First-principles data

DFT-HSE06 run on TcIBr₃ [Cc, no. 9] finished: calculated band gap = 1.82 eV
r²SCAN+rVV10 run on Ag₂In₂Se₃S [C2, no. 5], (20-1) face, Se-terminated, with In, Se and In beneath, from the bulk band edges finished: surface ionization energy = 5.78 eV
DFT-HSE06 run on Ti₂AlSn [P4/mmm, no. 123], neutral aluminum vacancy (V_{Al}), 32-site supercell finished: density of states within about 0.4 eV of the Fermi level = 0.515 states/eV per atom
DFT-r2SCAN run on Hf₅Rh₂In₄ [Pbam, no. 55] finished: electrons per atom (filled shells, Hf 5d) = 3.0, band centre from the Fermi level (filled shells, Hf 5d) = -2.43 eV, electrons per atom (filled shells, Rh 4d) = 8.3, band centre from the Fermi level (filled shells, Rh 4d) = -3.38 eV, electrons per atom (filled shells, In 5s) = 1.0, band centre from the Fermi level (filled shells, In 5s) = -6.52 eV
DFT-r2SCAN run on ordered Hf₀.₅Ti₁.₅N [P4mm, no. 99] finished: lattice constant a = 3.125 Å, lattice constant c = 8.000 Å, density = 7.439 g/cm³, mean distance to the nearest neighbour = 2.092 Å, shortest distance from Ti to its first shell of neighbours = 2.011 Å, longest distance from Ti to its first shell of neighbours = 2.212 Å
r²SCAN + spin-orbit coupling run on RbLiZn2O3 [P42/mnm], electrons finished: Seebeck coefficient at 300 K (doping 1e+18 per cm³) = -355 μV/K, Seebeck coefficient at 300 K (doping 1e+19 per cm³) = -170 μV/K, Seebeck coefficient at 300 K (doping 1e+20 per cm³) = -48 μV/K
DFT-r2SCAN run on Nd₂Tc₂O₇ [Fd-3m, no. 227] finished: field gradient Vzz (Tc) = 5.85 ×10²¹ V/m², field gradient's asymmetry (Tc) = 0.06, quadrupole coupling size (Tc) = 18.3 MHz, highest NQR line (Tc) = 3.04 MHz
DFT-HSE06 run on BaSr3Zn2 [P4mm], +2% uniaxial strain along [001] finished: lowest optical phonon at the zone centre (negative if imaginary) = 28.32 cm⁻¹
DFT-r2SCAN run on Na2ThF6 [P321] finished: net moment = 0.00 μB/atom
r²SCAN+rVV10 shifted to the HSE06 gap run on SrYAgTeSe₂ [Cmcm, no. 63] finished: calculated onset above band gap = 0.94 eV, onset of direct absorption at 10 per μm = 3.14 eV, direct absorption at 589 nm = 0.86 per μm, efficiency of an ideal solar cell 0.5 μm thick by direct absorption = 14.3 %
DFT-r2SCAN run on CsKBeH₄ [Cmcm, no. 63] finished: distance to the next valence band = 0.16 eV
r²SCAN+rVV10 run on C₁₀H₂Ag₄O₈ [P2₁/c, no. 14] finished: electron density of states mass = 7.1 m_e, effective density of conduction states at 300 K = 4.7e+20 per cm³, distance to the next conduction band = 0.00 eV, hole mass = 2.4 m_e, hole density of states mass = 2.6 m_e, effective density of valence states at 300 K = 1.1e+20 per cm³